Computed values

Within r²SCAN, ScMgB₄ (scandium magnesium boride) (P6/mmm) (spin-orbit: if heavy) is found to have a r2SCAN electron-phonon resistivity at room temperature in the lowest-resistivity direction, including any SOC correction of 9.44 μΩ cm, a r2SCAN electrical resistivity anisotropy ratio (max/min, including any SOC correction) of 1.71, a ρph(77 K) from Ziman's formula (r2SCAN, with any SOC correction) of 0.36 μΩ cm, a relative temperature coefficient of the electron-phonon resistivity, d(ln ρ)/dT, at room temperature of 0.552 % per K, a Drude momentum relaxation time of electrons at room temperature in r2SCAN, with any spin-orbit coupling correction included of 20.2 fs and an ωp (r2SCAN + SOC correction, if any) of 4.71 eV.
intermetallic Zr₂Mo₃Al (P6₃/mmc) (spin-orbit: if heavy) was studied in r²SCAN, where its r2SCAN electron-phonon resistivity at room temperature in the lowest-resistivity direction, including any SOC correction equals 26.11 μΩ cm, its r2SCAN electrical resistivity anisotropy ratio (max/min, including any SOC correction) equals 1.69, its ρph(77 K) from Ziman's formula (r2SCAN, with any SOC correction) equals 4.34 μΩ cm, its temperature coefficient of the phonon-limited resistivity at room temperature (r2SCAN, with any spin-orbit correction) equals 0.366 % per K, its Drude momentum relaxation time of electrons at room temperature in r2SCAN, with any spin-orbit coupling correction included equals 7.6 fs and its ωp (r2SCAN + SOC correction, if any) equals 4.61 eV.